Simulation summary

Meep, on r²SCAN gives Ho2Mo2C3 [C2/m] a contrast of the mask's dense lines of 95.2 % and a mask's difference in best focus between two pitches of 7.2 nm.

Meep, on r²SCAN gives CaIn5O8 [F-43m] a contrast of the mask's dense lines of 99.6 % and a mask's difference in best focus between two pitches of 14.3 nm.

Meep, on r²SCAN predicts that ZnHf4Se8 [Pmma] has a contrast of the mask's dense lines of 97.4 % and a mask's difference in best focus between two pitches of 5.1 nm.

Meep, on r²SCAN predicts that TaIrSi [Pnma] has a contrast of the mask's dense lines of 96.6 % and a mask's difference in best focus between two pitches of 5.1 nm.

Meep, on r²SCAN gives Sr2Mn2CuAs2O2 [I-4m2] a contrast of the mask's dense lines of 97.7 % and a mask's difference in best focus between two pitches of 6.5 nm.